PBEsol+DMFT gives Ti₄SnC₂Se (space group No. 187) a calculated bandgap of 0.00 eV.
r²SCAN+rVV10 gives FeTa₂S₆ (space group No. 8) (at a temperature of 600 K) a lattice contribution to the thermal conductivity parallel to a of 15 W m⁻¹ K⁻¹, a lattice thermal conductivity along [010] of 15 W m⁻¹ K⁻¹ and a c-axis phonon thermal conductivity kph of 2.7 W m⁻¹ K⁻¹.
r2SCAN meta-GGA gives La₂Pt₄Ga₃Sb (space group No. 115) a calculated electronic band gap Eg with SOC included of 0.00 eV.
r²SCAN+rVV10 predicts that InGaSeS₂ (space group No. 36) has a calculated bandgap of 1.93 eV.
DFT (PBEsol) predicts that Sc₃Ru₂Ga (space group No. 123) (remark: without LO-TO splitting) has an ω_max(Γ) of 316 1/cm.
r²SCAN+U+rVV10 gives Cs₂WBr₂Cl₄ (space group No. 139) a conduction-band effective mass parallel to the ab plane of 2.0 m_e.
r²SCAN+rVV10 predicts that the Mo(110)/c-BN(110) interface has a smallest cross-interface atomic separation of 2.10 angstrom and an interface dipole of -0.393 eV.
r2SCAN meta-GGA gives Ti₆BN₃ (space group No. 11) a Ti 3d contribution to N(EF) in states per eV per Ti atom of 0.72, a B 2p contribution to N(EF) in states per eV per B atom of 0.21 and a N 2p contribution to N(EF) in states per eV per N atom of 0.075.